Computed values

[r²SCAN] MoNi12Zn3 in P4/mmm (remark: the magnetic order is undecided): total spin moment per formula unit = 0.00 μB
[r²SCAN] Pd₆Ag₅Zn in P2/m: net magnetic moment = 0.00 μB per formula unit